Simulation summary

TiRbKBrCl5 (space group Imm2) by PET-OMat-S (machine-learned potential) -> cell volume (Z = 2) 539.7 Å³
WTaSi (space group P-62m) by PET-OMat-S (machine-learned potential) -> volume of the conventional unit cell (9 atoms) 139.7 Å³
Al2Na2SeS3 (space group C2) by PBEsol+D3 -> unit cell volume 350.7 Å³, number of formula units Z 2, volume per atom 21.92 Å³
SnPbMg2Se4 (space group P2/m) by PBEsol -> unit cell volume (8 atoms) 192.0 Å³
InAlSiS4 (space group I222) by r2SCAN+rVV10 -> unit cell volume 346.9 Å³, number of atoms in the cell 14, volume per atom 24.78 Å³
InGa2Al3N6 (space group P3m1) by vdW-DF3-opt2 -> cell volume V (12 atoms) 140.6 Å³, volume per atom 11.71 Å³
2H-SiGe by PBE -> unit cell volume 88.29 Å³, number of formula units Z 2, volume per atom 22.07 Å³
ErPr3O6 (space group R-3) by r2SCAN -> cell volume V (hexagonal axes, 60 atoms) 1011 Å³
PdCd16Te16 (space group R3m) by r2SCAN -> cell volume (hexagonal axes) 3408 Å³, number of formula units Z 3
LaPb2NbO6 (space group P4/mmm) by r2SCAN -> volume of the unit cell 162.2 Å³, number of formula units Z 1, volume per atom 16.22 Å³
AsOCl (space group P4/nmm) by SevenNet-0+D3(BJ) (machine-learned potential) -> cell volume 103.7 Å³, number of atoms in the cell 6
ZnHF (space group F-43m) by r2SCAN -> conventional cell volume (Z = 4) 116.2 Å³
RbKZn2P2 (space group P-3m1) by LDA -> unit cell volume 140.3 Å³, number of formula units Z 1
Ti2GeO6 (space group C2) by PBE -> cell volume (18 atoms) 327.7 Å³, volume per atom 18.20 Å³
SnAg9Mg2 (space group P4/mmm) by r2SCAN -> cell volume V (12 atoms) 214.9 Å³, volume per atom 17.91 Å³
HfTi2C (space group P63/mmc) by PBEsol -> unit-cell volume 119.2 Å³, number of formula units Z 2
Pd2SrSiSb (space group I4mm) by r2SCAN -> cell volume V (10 atoms) 209.2 Å³
ZnHgAsO4 (space group P-1) by r2SCAN+rVV10 -> unit cell volume (14 atoms) 210.7 Å³
HfTi3Al2C2 (space group P3m1) by PBE -> volume of the unit cell (8 atoms) 117.7 Å³
rock-salt ZrC (space group Fm-3m) by HSE06 -> unit cell volume 103.2 Å³, number of atoms in the cell 8
B20 CoSi (space group P213) by BEEF-vdW -> conventional cell volume (8 atoms) 87.28 Å³, volume per atom 10.91 Å³
TiAlCu6 (space group Pmm2) by r2SCAN -> cell volume V 98.79 Å³, number of formula units Z 1
Ag4BaPSb (space group R3m) by PBEsol -> unit cell volume (hexagonal axes) 461.8 Å³, number of formula units Z 3
cubic TiBaO3 by MACE-MPA-0+D3(BJ) (machine-learned potential) -> conventional cell volume (Z = 1) 64.30 Å³
Ru2LiNaO6 (space group C2) by r2SCAN -> volume of the conventional unit cell 221.1 Å³, number of formula units Z 2, volume per atom 11.06 Å³
ScCuS2 (space group P3m1) by r2SCAN -> cell volume 72.64 Å³, number of atoms in the cell 4, volume per atom 18.16 Å³
Al4InN5 (space group I-4m2) by MACE-MPA-0 (machine-learned potential) -> volume of the unit cell 231.1 Å³, number of atoms in the cell 20
LaPt2GeSi (space group P4/nmm) by PBE -> conventional cell volume 192.0 Å³, number of formula units Z 2
Sr3SiH2 (space group Cmcm) by r2SCAN+rVV10 -> unit-cell volume (24 atoms) 598.9 Å³, volume per atom 24.95 Å³
CuGeAsTe (space group R3m) by HSE06+D3 -> volume of the unit cell (hexagonal axes, Z = 3) 281.8 Å³
LaRhAuAl2 (space group P4/nmm) by r2SCAN -> unit cell volume 197.5 Å³, number of atoms in the cell 10, volume per atom 19.75 Å³
D022-GaMn3 by r2SCAN (remark: not the ground state) -> volume of the unit cell (8 atoms) 103.0 Å³